Crystal; Symmetry; Functional; Result
baria; R3m, No. 160; r2SCAN; volume of the conventional unit cell (hexagonal axes, 60 atoms) 1238 Å³
IrNi2; Cm, No. 8; r2SCAN; "cell volume V 144.8 Å³; number of formula units Z 4"
Ir2Co3PtFe2; Pmmm, No. 47; PBEsol; "volume of the unit cell 96.43 Å³; number of atoms in the cell 8"
SnMg14Li; Amm2, No. 38; PBEsol; "conventional cell volume 709.9 Å³; number of formula units Z 2"
PdSb5; P-3m1, No. 164; LDA; "volume of the unit cell (Z = 1) 149.6 Å³; volume per atom 24.94 Å³"
BiAg2SbS4; Imma, No. 74; r²SCAN+D4; "volume of the conventional unit cell 688.0 Å³; number of formula units Z 4"
HfZrZn2Ga4; I4/mmm; PBEsol; "unit cell volume 258.0 Å³; number of atoms in the cell 16"
SnAl2BaO6; I-42m, No. 121; MACE-MPA-0 (machine-learned potential); "volume of the unit cell 230.4 Å³; number of formula units Z 2; volume per atom 11.52 Å³"